Computed values

| crystal | space group | theory | result | expt. |
|---|---|---|---|---|
| RbLi4F5 | P4/nmm | r2SCAN0 | calculated least direct gap 11.34 eV; density 3.34 g/cm³; energy above competing phases 36 meV/atom | - |
| Zn2TiO4 | Imma, #74 | HSE06 hybrid DFT | calculated least direct gap 3.53 eV; density 5.31 g/cm³; energy above competing phases 39 meV/atom | Zn2TiO4 (cubic inverse spinel, Fd-3m): optical gap 3.56 eV (direct Tauc plot, phase assigned within multiphase powder, diffuse reflectance Tauc plot); Zn2TiO4 (spinel, Fd-3m): density 5.12 g/cm³ |
| LuTaO4 | P2_1, #4 | HSE06 hybrid DFT | calculated least direct gap 4.93 eV | - |
| Zn3MoN4 | Pmn21 | HSE06 hybrid DFT | calculated least direct gap 3.57 eV | - |
| ordered Cd0.5Zn0.5Te | I-42d, #122 | HSE06 hybrid DFT | calculated least direct gap 1.81 eV | - |
| vaterite CaCO3 (Ama2 model) | - | HSE06 hybrid DFT | calculated least direct gap 7.05 eV; density 2.66 g/cm³; energy above competing phases 48 meV/atom | CaCO3 (calcite, R-3c): density 2.71 g/cm³ (298 K) |
| NaLuO2 | P63mc | HSE06 hybrid DFT | calculated least direct gap 5.45 eV | - |
| Ba3GeSeS4 | R3m, #160 | HSE06 hybrid DFT | calculated least direct gap 3.22 eV | - |